hexagonal YZrFe3Al (P63mc, no. 186)
functional: DFT (r2SCAN)
volume of the conventional unit cell: 195.5 Å³
number of atoms in the cell: 12